compound, symmetry, functional, result
orthorhombic LaScC₂, "Pnma, No. 62", r²SCAN+rVV10, volume of the unit cell 245.9 Å³; number of atoms in the cell 16; volume per atom 15.37 Å³
monoclinic Cu₂B₂STe₂Se, "C2, No. 5", GGA-PBEsol, volume of the unit cell 286.6 Å³; number of formula units Z 2; volume per atom 17.91 Å³
HfNb2N2, R-3m, GGA-PBE, volume of the unit cell (hexagonal axes) 194.7 Å³; number of atoms in the cell 15
orthorhombic Y₂In₃Ge₃, "Pmmm, No. 47", r²SCAN, volume of the unit cell (Z = 1) 177.9 Å³; volume per atom 22.24 Å³
cubic Mg₃Ag₂, "P4₁32, No. 213", r²SCAN, volume of the unit cell (Z = 4) 387.2 Å³; volume per atom 19.36 Å³
α-MnS, Fm-3m, LAK, volume of the unit cell 144.4 Å³; number of atoms in the cell 8
hexagonal SrPt₃Al₂, "P6/mmm, No. 191", SCAN, volume of the unit cell (6 atoms) 105.7 Å³
cubic Hf₃Ir₄Al₈, "Fm3̄m, No. 225", r²SCAN, volume of the unit cell 1868 Å³; number of atoms in the cell 120
ScTeBr, Pmmn, rev-vdW-DF2, volume of the unit cell 180.7 Å³; number of atoms in the cell 6
tetragonal Sr₂TaVO₆, "P4/mbm, No. 127", r²SCAN+U, volume of the unit cell (20 atoms) 248.8 Å³
orthorhombic Cs₂Cm₂O₅, "Imma, No. 74", r²SCAN, volume of the unit cell 713.2 Å³; number of atoms in the cell 36; volume per atom 19.81 Å³
wurtzite BSb, -, PET-OMat-S (machine-learned potential), volume of the unit cell (Z = 2) 73.40 Å³